Computed values

Compound & Case & Theory & Seebeck coefficient at 600 K and a carrier concentration of 1e+18 cm⁻³ [uV/K] & Seebeck coefficient at 600 K and a carrier concentration of 1e+19 cm⁻³ [uV/K] & Seebeck coefficient at 600 K and a carrier concentration of 1e+20 cm⁻³ [uV/K] & Seebeck coefficient at 600 K and a carrier concentration of 1e+21 cm⁻³ [uV/K] \\
\hline
olivine-type Ca$_{2}$GeS$_{4}$ & holes & r2SCAN + spin-orbit coupling & 734 & 536 & 338 & 143 \\